{"compound": "SnTi4S8", "space_group": "R-3m", "method": "HSE06", "calculated Eg (one spin channel) [eV]": 0.68}
{"compound": "TcAg3Br2F6", "space_group": "C2/m", "method": "HSE06", "calculated Eg (one spin channel) [eV]": 2.97}
{"compound": "PdGeIrO6", "space_group": "P-31c", "method": "HSE06", "calculated Eg (one spin channel) [eV]": 0.96}
{"compound": "Pu3CaK4O8", "space_group": "R-3m", "method": "HSE06", "calculated Eg (one spin channel) [eV]": 5.48}